Formula  Symmetry  Functional  Near-Fermi-level density of states (DOS, window half-width ≈ 0.2 eV) [states/eV per atom]
Cu2Se3  R-3m  r2SCAN  0.552
Hf4VMoN4  Cm  v2-sregTM  0.407
Rb2ScO6Cl  Fm-3m  optB88-vdW  0.843
Al₃In₂NSb₄  R3m, No. 160  r2SCAN  0.119